Calculations on KRb3Li2Bi2 in Pm with HSE06 hybrid DFT yield a cell volume V of 325.0 Å³, a number of formula units Z of 1 and a volume per atom of 40.63 Å³.

Calculations on Hf5TeS3 in Cm, #8 with GGA-PBEsol yield a unit cell volume (18 atoms) of 358.0 Å³.

With GGA-PBEsol, we obtain for CdTe in Pnma, #62 a unit cell volume of 256.7 Å³ and a number of atoms in the cell of 8.

Calculations on Hg6SSe3Te2 in P3m1, #156 with PET-OMat-S+D3(BJ) (machine-learned potential) yield a volume of the conventional unit cell of 369.5 Å³ and a number of atoms in the cell of 12.

With r2SCAN meta-GGA, we obtain for Pr2WN4 in Fddd, #70 a unit cell volume (56 atoms) of 936.3 Å³.

With PET-OMat-S (machine-learned potential), we obtain for InGa5Al2P2As6 in Fmm2, #42 a unit-cell volume of 1514 Å³ and a number of atoms in the cell of 64.

With rSCAN, we obtain for Ca2ZrSnO6 in Fm-3m a conventional cell volume of 535.9 Å³ and a number of formula units Z of 4.

With HSE06+D3, we obtain for alpha-TiNI in Pmmn, #59 a unit-cell volume (6 atoms) of 118.0 Å³.